MgSiN2 (space group P3m1)
functional: PET-OMAD-S (machine-learned potential)
unit-cell volume (4 atoms): 43.56 Å³
volume per atom: 10.89 Å³